Cr19NdO48 (R3, no. 146), temperature: 300 by r²SCAN+U -> four-phonon scattering fraction for heat-carrying modes at room temperature from the Boltzmann transport equation with r2SCAN+U 20.0 %, phonon mean free path at 50% cumulative lattice thermal conductivity at room temperature (BTE, r2SCAN+U) 27.6 nm
monoclinic cobalt metavanadate, temperature: 300 by r²SCAN+U -> four-phonon scattering fraction for heat-carrying modes at room temperature from the Boltzmann transport equation with r2SCAN+U 9.2 %, phonon mean free path at 50% cumulative lattice thermal conductivity at room temperature (BTE, r2SCAN+U) 7.9 nm